Simulation summary

crystal, symmetry, system, theory, remark, result
ZrCu4Au, F-43m, -, DFT-r2SCAN, -, D(EF) with spin-orbit interaction 0.62 per eV per atom
Tl2ZrCl4IBr, Cm, "+4.5% equibiaxial strain in (001), other strain components zero", DFT-PBEsol, -, E(ε) − E(0) 10.33 meV per atom; average in-plane stress (tensile positive) 0.995 GPa
NiIrSn2, Pnnm, -, DFT-r2SCAN, -, interband imaginary permittivity ε″ at 0.5 eV 75; interband imaginary permittivity ε″ at 0.75 eV 31; interband imaginary permittivity ε″ at 1 eV 27; interband imaginary permittivity ε″ at 1.25 eV 23; interband imaginary permittivity ε″ at 1.5 eV 20; interband imaginary permittivity ε″ at 2 eV 13
fluorite-type PtSn2, Fm-3m, biaxially strained by +1% in the (111) plane, OFR2, -, average DOS within approximately ±0.2 eV of the Fermi level 0.342 states/eV per atom; avg. Fermi velocity vF 8.744 10⁵ m/s; E(ε) − E(0) 2.019 meV per atom; average in-plane stress (tensile positive) 1.419 GPa
calcium carbide-II, C2/c, -, sX-LDA, -, calculated band gap 2.8 eV
BaAgInP2, C2/m, -, r²SCAN+rVV10, -, volume 26 Å^3/atom
calcium astatide, P-3m1, -, r²SCAN+rVV10, -, energy per unit area required to peel a layer from the bulk 11.6 meV Å⁻²; layer exfoliation energy (ΔE_exf) 69 meV per atom; monolayer IP 6.38 eV
AgIn4Bi, Pm, "Pb at the In position (site 3 of 4), 12.5% Pb substitution", HISS, -, average DOS within approximately ±0.4 eV of the Fermi level 0.365 states/eV per atom
Li3Mn2US6, C2/m, -, DFT-r2SCAN, -, formation energy relative to the convex hull 0.0 meV per atom; cohesion energy 4.32 eV per atom; volumetric mass density 4.28 g/cm³; formation enthalpy with spin-orbit coupling -1.460 eV per atom
silicon monotelluride, Pnma, -, r²SCAN+D4, -, volumetric mass density 4.81 g/cm³; decomposition energy (negative if stable) 349 meV per atom
Be2Hg3Se2Te3, R3m, -, PET-OMat-S (machine-learned potential), -, isotropic shear modulus μ (Hill approximation) 14.57 GPa; isotropic Young's modulus in the Voigt–Reuss–Hill (VRH) scheme 39.11 GPa; C11 53.28 GPa; C12 30.75 GPa; C13 31.41 GPa; C33 88.52 GPa
K3Pt2O4, Cmcm, -, DFT-HSE06, -, highest Pt on-site moment magnitude within atom-centered spheres 0.30 μ_B; highest O on-site moment magnitude within atom-centered spheres 0.11 μ_B
zinc metagermanate, C2/c, -, DFT-r2SCAN, -, effective longitudinal optical phonon frequency 60 meV
38.9Al2O3-45.8MgO-15.3TiO2 glass (mol%), -, -, r²SCAN+rVV10, a learned potential made the glass, gravimetric density 3.150 g/cm³; elastic modulus (E) 130.279 GPa; cation coordination number (mean) 4.693; mean nearest-neighbour bond distance 1.893 Å; formation energy -3.150 eV per atom
Zr2NiSi, P2_1/m, -, DFT-r2SCAN, -, "resistivity temperature coefficient α at room temperature 0.37 % per K; electrical resistivity at 77 K 8.7 μΩ cm; 8 nm wire resistivity at room temperature along the best of three axes 51 μΩ cm; electronic mean free path λ at room temperature weighted by contribution to the current 2.8 nm; transport relaxation time τtr (Drude model, 300 K) 7.6 fs; electronic part of the thermal conductivity at room temperature derived from the electrical resistivity via the W–F law 12 W/m-K"
TiRh5Al4, P4/mmm, -, DFT-r2SCAN, -, ⟨V_Bader⟩(Ti) 9.7 Å^3; ⟨V_Bader⟩(Rh) 21.1 Å^3; ⟨V_Bader⟩(Al) 5.0 Å^3